DFT results

r2SCAN meta-GGA predicts that RbPF6 (rubidium hexafluorophosphate) (space group R-3) has a mean energy of the filled rubidium p states of -6.15 eV and an E_min(F p band) − E_max(Rb p band) of -0.18 eV.

r2SCAN meta-GGA predicts that Rb2SiF6 (rubidium hexafluorosilicate) (space group Fm-3m) has a mean energy of the filled rubidium p states of -6.42 eV and an E_min(F p band) − E_max(Rb p band) of 1.90 eV.